When ordered Cs0.75Rb0.25NaSe0.5Te0.5 (space group I4mm) is calculated with HSE (remark: doubtful: it includes the strain energy of another functional's geometry), the alloy formation enthalpy from the P4mm parent compounds Rb2Na2SeTe and Cs2Na2SeTe is 0.618 meV per atom.